Calculated properties

## tetragonal Ca2Au3Zn5 in P-4m2
DFT-r2SCAN results
formation energy relative to the convex hull: 93 meV/atom
cohesion energy: 2.59 eV per atom
DOS(EF): 0.37 per eV per atom
bare Sommerfeld coefficient: 8.7 mJ/(mol K²)
mass per unit volume: 8.52 g/cm^3
energy of formation including the spin-orbit interaction: -0.417 eV per atom

## orthorhombic RuB2
DFT-r2SCAN results
specific heat capacity at room temperature: 0.405 J g⁻¹ K⁻¹
electronic part of the specific heat: 0.3 J/(mol K)